Calculated properties

Task: estimate the r2SCAN result for K₂CdSnTe₄ (I4̄).
Answer: volume of the conventional unit cell 643.7 Å³ and number of formula units Z 2

Q: What does LDA give for CdAsP (I2₁2₁2₁)?
A: The conventional cell volume is 271.5 Å³, the number of atoms in the cell is 12 and the volume per atom is 22.63 Å³.

Task: estimate the PBEsol result for LaCuN (P4₂/mmc).
Answer: unit cell volume (Z = 2) 100.1 Å³

Q: What does r2SCAN+SOC give for Mg₂HfIn (P4/mmm)?
A: The cell volume V is 83.95 Å³ and the number of atoms in the cell is 4.

Q: What does r2SCAN+rVV10 give for LiGe₄Se (P3̄m1)?
A: The volume of the unit cell is 265.8 Å³ and the number of atoms in the cell is 12.

Q: What does PET-OMat-S (machine-learned potential) give for NiHgPb₄ (I422)?
A: The unit cell volume is 315.8 Å³ and the number of formula units Z is 2.

Task: estimate the r2SCAN result for Hf₂Co₂SnSb (I4̄2d).
Answer: conventional cell volume (24 atoms) 445.2 Å³

Task: estimate the r2SCAN+rVV10 result for Au₆PbSn (P4/nmm).
Answer: unit cell volume (16 atoms) 318.9 Å³